According to r²SCAN, the Sr-Cu-Ag compound SrCuAg (#119) has a PDOS(EF) of strontium 4d orbitals per eV per atom of Sr of 0.52, a PDOS(EF) of copper 3d orbitals per eV per atom of Cu of 0.064 and a PDOS(EF) of silver 4d orbitals per eV per atom of Ag of 0.030. According to r²SCAN, ScPdP (scandium palladium phosphide) (#11) has a PDOS(EF) of scandium 3d orbitals per eV per atom of Sc of 0.22, a PDOS(EF) of palladium 4d orbitals per eV per atom of Pd of 0.097 and a PDOS(EF) of phosphorus 3p orbitals per eV per atom of P of 0.078. At the r²SCAN level, the Er-Ni-Sn compound Er₆Ni₂Sn (#71) shows a PDOS(EF) of erbium 5d orbitals per eV per atom of Er of 0.82, a PDOS(EF) of nickel 3d orbitals per eV per atom of Ni of 0.34, a PDOS(EF) of tin 5s orbitals per eV per atom of Sn of 0.032 and a PDOS(EF) of tin 5p orbitals per eV per atom of Sn of 0.22. At the r²SCAN level, the Ba-Ag-Au compound Ba₃AgAu₂ (#65) shows a PDOS(EF) of barium 5d orbitals per eV per atom of Ba of 1.14, a PDOS(EF) of silver 4d orbitals per eV per atom of Ag of 0.036 and a PDOS(EF) of gold 5d orbitals per eV per atom of Au of 0.057.